When Sr3As2F (C2/c) is calculated with r2SCAN+rVV10, the energy above hull (E_hull) is 82 meV atom⁻¹, the cohesive energy Ec is 4.15 eV per atom and the crystallographic density Dx is 4.32 g/cm3.
When LiAgIn2S4 (I-4) is calculated with r2SCAN, the energy above hull (E_hull) is 0.0 meV atom⁻¹, the cohesive energy Ec is 3.49 eV per atom and the crystallographic density Dx is 4.13 g/cm3.
When TlSr2YBr8 (P2/m) is calculated with r2SCAN+rVV10, the energy above hull (E_hull) is 71 meV atom⁻¹, the cohesive energy Ec is 3.89 eV per atom, the crystallographic density Dx is 4.19 g/cm3 and the ΔEf with SOC is -2.007 eV per atom.
When TlBiTeSe (R3m) is calculated with r2SCAN+rVV10, the energy above hull (E_hull) is 4 meV atom⁻¹, the cohesive energy Ec is 2.95 eV per atom, the crystallographic density Dx is 8.02 g/cm3 and the ΔEf with SOC is -0.330 eV per atom.
When KZnGaF6 (Imma) is calculated with r2SCAN, the energy above hull (E_hull) is 22 meV atom⁻¹, the cohesive energy Ec is 4.02 eV per atom and the crystallographic density Dx is 3.60 g/cm3.
When C11H14N2O3Pt (P-1) is calculated with r2SCAN+rVV10, the energy above hull (E_hull) is 245 meV atom⁻¹, the cohesive energy Ec is 4.76 eV per atom, the crystallographic density Dx is 2.39 g/cm3 and the ΔEf with SOC is -0.182 eV per atom.
When Ba3SrNb2O9 (P63/m) is calculated with r2SCAN, the energy above hull (E_hull) is 0.0 meV atom⁻¹, the cohesive energy Ec is 6.27 eV per atom and the crystallographic density Dx is 5.56 g/cm3.
We ran r2SCAN+rVV10 on Rb3Nd2HoTe6 (C2/m) (remark: 4f levels left out) and found that its energy above hull (E_hull) is 3 meV atom⁻¹ and its crystallographic density Dx is 5.37 g/cm3.
When Ba2MgBi2 (Cmc21) is calculated with r2SCAN+rVV10, the energy above hull (E_hull) is 0.0 meV atom⁻¹, the cohesive energy Ec is 3.29 eV per atom, the crystallographic density Dx is 5.98 g/cm3 and the ΔEf with SOC is -1.005 eV per atom.
We ran r2SCAN on RaCa2Y6O12 (P-6) and found that its energy above hull (E_hull) is 35 meV atom⁻¹, its cohesive energy Ec is 6.66 eV per atom, its crystallographic density Dx is 5.56 g/cm3 and its ΔEf with SOC is -3.593 eV per atom.
When La2ScTiS6 (P21/c) is calculated with r2SCAN, the energy above hull (E_hull) is 12 meV atom⁻¹, the cohesive energy Ec is 5.65 eV per atom and the crystallographic density Dx is 4.22 g/cm3.
When CsSrCdBr5 (C2/c) is calculated with r2SCAN+rVV10, the energy above hull (E_hull) is 79 meV atom⁻¹, the cohesive energy Ec is 3.20 eV per atom and the crystallographic density Dx is 3.85 g/cm3.
We ran r2SCAN+rVV10 on CeCl3F (C2/m) and found that its energy above hull (E_hull) is 35 meV atom⁻¹, its cohesive energy Ec is 4.53 eV per atom and its crystallographic density Dx is 3.84 g/cm3.
When K3CeU2Te6 (C2/m) is calculated with r2SCAN+rVV10, the energy above hull (E_hull) is 0.0 meV atom⁻¹, the cohesive energy Ec is 4.24 eV per atom, the crystallographic density Dx is 5.57 g/cm3 and the ΔEf with SOC is -1.363 eV per atom.
We ran r2SCAN+rVV10 on MgGaBr3 (Pnma) and found that its energy above hull (E_hull) is 54 meV atom⁻¹, its cohesive energy Ec is 3.08 eV per atom and its crystallographic density Dx is 4.06 g/cm3.
When ZnIn2SnF6 (R-3) is calculated with r2SCAN, the energy above hull (E_hull) is 113 meV atom⁻¹, the cohesive energy Ec is 3.64 eV per atom, the crystallographic density Dx is 5.47 g/cm3 and the ΔEf with SOC is -2.157 eV per atom.